Task: estimate the DFT (LDA) result for orthorhombic GeS (Pnma) (sheared by +1.8% between the [010] and [001] axes) (remark: doubtful).
Answer: electron effective mass 0.27 mₑ

Q: What does DFT-r2SCAN give for Er2OS2 (P21/c) (absolute temperature 600 K)?
A: The phonon thermal conductivity in the a direction inside one 100 nm grain is 1.4 W m⁻¹ K⁻¹, the grain-interior phonon thermal conductivity parallel to b at 100 nm grain size is 1.8 W m⁻¹ K⁻¹ and the phonon thermal conductivity in the c direction inside one 100 nm grain is 1.6 W m⁻¹ K⁻¹.

Q: What does DFT-r2SCAN give for W5Mo3 (P4/mmm)?
A: The DOS at the Fermi level (SOC included) is 0.44 per eV per atom.

Task: estimate the DFT-r2SCAN result for BaSrW2O8 (I-4m2).
Answer: electric field gradient (EFG) Vzz at barium nuclei 6.13 ×10²¹ V/m², EFG asymmetry (Ba) 0.00, unsigned quadrupole coupling constant (QCC) of Ba 35.0 MHz, frequency of the uppermost Ba NQR line 17.5 MHz, electric field gradient (EFG) Vzz at strontium nuclei 2.17 ×10²¹ V/m² and EFG asymmetry (Sr) 0.00

Q: What does DFT-r2SCAN give for Mn6ZnSn (Pm) (external pressure of 4 GPa) (remark: doubtful: the cell isn't fully relaxed)?
A: The mean density of states in a window of roughly ±0.2 eV centred on EF is 0.785 states/eV per atom, the spin polarization around the Fermi energy is -3.67 % and the highest spin moment of any atom is 3.739 μ_B.

Task: estimate the DFT-r2SCAN result for Sc2Ni5GaB2 (P4/mbm).
Answer: ρλ figure of merit along the worst transport axis 15.4 ×10⁻¹⁶ Ω m²

Task: estimate the r2SCAN+rVV10 result for Sr2Pt3AgBi4 (P-4m2).
Answer: interband ε2 at 3 eV 12 and interband ε2 at 5 eV 8.0

Q: What does r2SCAN+rVV10 give for SbAs3Se6 (P21/m)?
A: The hydrostatic pressure coefficient of the energy gap is -1.7 meV/GPa, the calculated change in band gap per unit volumetric strain is 0.04 eV, the calculated logarithmic volume derivative of the minimum direct bandgap is 0.90 eV and the bulk modulus under hydrostatic loading is 23.9 GPa.

Task: estimate the r2SCAN+rVV10 result for BaAuP (P63/mmc).
Answer: mean net atomic charge of Ba from Bader analysis 1.36 e, mean net atomic charge of Au from Bader analysis -0.55 e and mean net atomic charge of P from Bader analysis -0.82 e

Q: What does DFT-r2SCAN give for Hf2ZrC3 (P-3m1)?
A: The mean net atomic charge of Hf from Bader analysis is 2.06 e, the mean net atomic charge of Zr from Bader analysis is 2.01 e and the mean net atomic charge of C from Bader analysis is -2.04 e.

Task: estimate the r2SCAN+rVV10 result for NSe2 (P1).
Answer: elastic constant C44 3.0 GPa, elastic constant C55 1.1 GPa, elastic constant C66 11.6 GPa, elastic constant C14 -0.3 GPa, elastic constant C15 0.5 GPa and elastic constant C16 0.3 GPa

Q: What does DFT-r2SCAN give for La2InAlO6 (P21/c)?
A: The 5p orbital population per In atom (occupied states) is 0.7, the indium 5p band centre (filled states only, valence band top at zero) is -3.05 eV, the 3p orbital population per Al atom (occupied states) is 0.6, the aluminum 3p band centre (filled states only, valence band top at zero) is -3.19 eV, the 2p orbital population per O atom (occupied states) is 4.9 and the oxygen 2p band centre (filled states only, valence band top at zero) is -1.73 eV.

Task: estimate the DFT-r2SCAN result for a (102)-oriented surface of Pd2AgHg (P4/mmm).
Answer: work function 4.61 eV

Q: What does DFT-r2SCAN give for Li3Ag2AuSc2Ga4O12 (C2/m)?
A: The enthalpy of formation is -2.11 eV per atom.

Q: What does r2SCAN+rVV10 give for Imm2 Cu2SnTe3(010) on P4/nmm PrSF(001) (remark: this method failed a lab check: work of separation)?
A: The ideal work of separation (W_sep) is 0.26 J/m2.

Q: What does r2SCAN+rVV10 give for K4TlNp3Se8 (R-3m)?
A: The Tl 6s partial density of states at the Fermi level per eV per Tl atom is 0.75, the Tl 6p partial density of states at the Fermi level per eV per Tl atom is 0.006, the Np 6d partial density of states at the Fermi level per eV per Np atom is 0.10, the Np 5f partial density of states at the Fermi level per eV per Np atom is 0.52 and the Se 4p partial density of states at the Fermi level per eV per Se atom is 0.23.

Task: estimate the DFT-r2SCAN result for Sc5Al2Bi (I4/mcm).
Answer: Sc 3d partial density of states at the Fermi level per eV per Sc atom 0.86, Al 3p partial density of states at the Fermi level per eV per Al atom 0.19, Bi 6s partial density of states at the Fermi level per eV per Bi atom 0.010 and Bi 6p partial density of states at the Fermi level per eV per Bi atom 0.038

Task: estimate the PET-MAD-S 1.6 (machine-learned potential) result for Ti5NbRu6 (Immm).
Answer: min. optical phonon freq. at Γ (imag. as negative) 126.2 cm^-1

Task: estimate the r2SCAN+rVV10 result for Pt2SbTe3 (P-3m1).
Answer: electric field gradient (EFG) Vzz at antimony nuclei 12.9 ×10²¹ V/m², EFG asymmetry (Sb) 0.00, unsigned quadrupole coupling constant (QCC) of Sb 169 MHz, frequency of the uppermost Sb NQR line 50.8 MHz, electric field gradient (EFG) Vzz at tellurium nuclei 2.43 ×10²¹ V/m² and EFG asymmetry (Te) 0.95

Task: estimate the DFT-PBEsol result for BaSrCaSnO (Pmmm) (1/1 superlattice).
Answer: calculated bandgap 0.00 eV

Q: What does DFT-r2SCAN give for Mg2Rh4Ga3 (C2/m)?
A: The density of states at the Fermi level is 0.29 per eV per atom.

Task: estimate the DFT-PBEsol result for BaPbTeO6 (P312).
Answer: Hill-averaged shear modulus GH 33.09 GPa, E_VRH 87.47 GPa, C11 168.0 GPa, C12 92.88 GPa and C13 47.43 GPa

Task: estimate the HISS+SOC result for Y3Au2Ag (P4/mmm).
Answer: cell volume per atom 23.5 Å³ per atom

Task: estimate the DFT-r2SCAN result for TaAgAu2 (P4/mmm).
Answer: hyperbolic window width 0.00 eV and mean ε2 over 800–2500 nm (interband only, no Drude term) 32